bixbyite In2O3 (space group Ia-3) / vdW-DF3-opt2 / unit cell volume (Z = 16): 1064 Å³ / volume per atom: 13.30 Å³
AlGeSiTe (space group P-3m1) / r²SCAN+rVV10 / unit cell volume (8 atoms): 207.7 Å³
BaTiSe3 (space group P63/mmc) / r²SCAN+rVV10 / unit cell volume (Z = 2): 256.9 Å³ / volume per atom: 25.69 Å³
AuRhF4 (space group Cmmm) / r²SCAN+D3(BJ) / unit cell volume (Z = 2): 182.6 Å³
Co11Ir2 (space group R-3m) / r²SCAN / unit cell volume (hexagonal axes): 453.2 Å³ / number of formula units Z: 3
Ba2NbO4 (space group I4/mmm) / SCAN+rVV10 / unit cell volume (Z = 2): 222.5 Å³
InGaS2 (space group C2/c) / GGA-PBEsol / unit cell volume: 372.3 Å³ / number of formula units Z: 4
Fe7Pb7F34 (space group C2/m) / MACE-MPA-0 (machine-learned potential) (remark: not the ground state) / unit cell volume: 1481 Å³ / number of atoms in the cell: 96
alpha-BeH2 (space group Ibam) / GGA-PBE / unit cell volume (36 atoms): 284.0 Å³ / volume per atom: 7.890 Å³
ordered Pb4CdSe0.5S2.5Te2 (space group Cm) / HSE / unit cell volume (40 atoms): 1154 Å³
TiVO4 (space group Pmc2_1) / GGA-PBE / unit cell volume (12 atoms): 198.0 Å³
CuTe (space group P6_3mc) / PET-OMat-S (machine-learned potential) / unit cell volume: 305.1 Å³ / number of formula units Z: 6 / volume per atom: 25.42 Å³
γ-Nb4N3 (space group I4/mmm) / GGA-PBEsol / unit cell volume: 163.0 Å³ / number of formula units Z: 2
Ta3SiC4 (space group P-43m) / MACE-MPA-0 (machine-learned potential) / unit cell volume (Z = 1): 103.1 Å³
PtCu2Ga (space group P4/mmm) / r²SCAN / unit cell volume (4 atoms): 52.54 Å³ / volume per atom: 13.13 Å³
Y3P2Se (space group P-3m1) / r²SCAN+rVV10 / unit cell volume: 138.4 Å³ / number of formula units Z: 1
LiTiRhSn (space group F-43m) / M06-SX / unit cell volume: 241.3 Å³ / number of formula units Z: 4
Ti2TaPd3Si3 (space group Amm2) / GGA-PBEsol / unit cell volume (18 atoms): 262.8 Å³
ZnMn3Nb2O9 (space group P3c1) / r²SCAN+U / unit cell volume: 346.2 Å³ / number of atoms in the cell: 30
SnO (space group P213) / GGA-PBEsol / unit cell volume: 140.1 Å³ / number of formula units Z: 4
Sr2Ag (space group Pnnm) / AM05 / unit cell volume: 244.7 Å³ / number of formula units Z: 2
VHf2NbC4 (space group Cmmm) / PET-MAD-S 1.6 (machine-learned potential) / unit cell volume (16 atoms): 180.7 Å³
TlAg2InO4 (space group P-3m1) / HSE / unit cell volume (Z = 1): 123.8 Å³ / volume per atom: 15.48 Å³
Lu2Fe24C (space group P4/mmm) / r²SCAN / unit cell volume: 341.3 Å³ / number of formula units Z: 1